DFT results

According to r²SCAN, RhNi₃Cu₄ (space group I4/mmm) (under an applied pressure of 10 GPa) has a magnetic moment of 0.25 μB per atom. At the r2SCAN+rVV10 level, AgPb5Cl12 (space group C2/m) shows a magnetic moment of 0.00 μB per atom. According to r²SCAN, MoCr₂Pd₉ (space group P4/mmm) has a magnetic moment of 0.00 μB per atom. At the r²SCAN level, Cr₅Rh₆Sb (space group C2/m) shows a magnetic moment of 0.00 μB per atom. At the r²SCAN level, blossite (Cu₂V₂O₇) shows a magnetic moment of 0.00 μB per atom. At the r²SCAN level, CaRhSn (space group Pnma) shows a magnetic moment of 0.00 μB per atom. At the r²SCAN level, NiPt₂InTe₂ (space group P6₃/mmc) (remark: the magnetic order is undecided) shows a magnetic moment of 0.08 μB per atom. According to HSE12s, Hf₂VS₆ (space group R3̄) (under an applied pressure of 3 GPa) has a magnetic moment of 0.15 μB per atom. At the r²SCAN level, Lu₄FeCo₃C₄ (space group P4̄m2) shows a magnetic moment of 0.00 μB per atom. At the r²SCAN level, Ta3Al2C (space group P4132) shows a magnetic moment of 0.00 μB per atom. At the PBEsol level, FePd₆Ni₂ (space group Fmmm) (under biaxial strain of -1.2% in the (001) plane) shows a magnetic moment of 0.73 μB per atom. According to r2SCAN+rVV10, Mg₂NiSn (space group F4̄3m) has a magnetic moment of 0.00 μB per atom.